Formula, Symmetry, Method, Result
thallium(I) carbonate (Tl2CO3), No. 12, r2SCAN+rVV10, avg. Bader charge (Tl) 0.76 e; avg. Bader charge (C) 2.31 e; avg. Bader charge (O) -1.28 e
K2Pb2USe6, No. 12, r2SCAN+rVV10, avg. Bader charge (K) 0.81 e; avg. Bader charge (Pb) 0.96 e; avg. Bader charge (U) 1.99 e; avg. Bader charge (Se) -0.92 e
NiRuTeO6, P-31c, r2SCAN+U, avg. Bader charge (Ni) 1.44 e; avg. Bader charge (Ru) 1.90 e; avg. Bader charge (Te) 3.28 e; avg. Bader charge (O) -1.10 e
Tl2SmP2S7, No. 15, r2SCAN+rVV10, avg. Bader charge (Tl) 0.70 e; avg. Bader charge (Sm) 1.97 e; avg. Bader charge (P) 1.52 e; avg. Bader charge (S) -0.91 e
Cu5ZnP, No. 123, DFT (r2SCAN), avg. Bader charge (Cu) 0.09 e; avg. Bader charge (Zn) 0.19 e; avg. Bader charge (P) -0.61 e
tetragonal pentamolybdenum trisilicide, No. 140, DFT (r2SCAN), avg. Bader charge (Mo) 0.33 e; avg. Bader charge (Si) -0.55 e
C23H27BrO4, No. 1, r2SCAN+rVV10, avg. Bader charge (C) 0.17 e; avg. Bader charge (H) 0.03 e; avg. Bader charge (O) -1.19 e; avg. Bader charge (Br) -0.08 e
CaZn2Ti8O19, No. 1, DFT (r2SCAN), avg. Bader charge (Ca) 1.66 e; avg. Bader charge (Zn) 1.39 e; avg. Bader charge (Ti) 2.35 e; avg. Bader charge (O) -1.22 e
ordered Mg0.5Cd0.5Te, No. 8, r2SCAN+rVV10, avg. Bader charge (Mg) 1.60 e; avg. Bader charge (Cd) 0.62 e; avg. Bader charge (Te) -1.11 e
RaBi6O4(PO4)4, No. 2, DFT (r2SCAN), avg. Bader charge (Ra) 1.69 e; avg. Bader charge (Bi) 2.06 e; avg. Bader charge (P) 3.86 e; avg. Bader charge (O) -1.47 e
CuCd(AsO4)(OH), No. 62, r2SCAN+U, avg. Bader charge (Cu) 1.30 e; avg. Bader charge (Cd) 1.41 e; avg. Bader charge (H) 0.65 e; avg. Bader charge (As) 2.79 e; avg. Bader charge (O) -1.23 e
NiIn3, No. 62, DFT (r2SCAN), avg. Bader charge (Ni) -0.55 e; avg. Bader charge (In) 0.18 e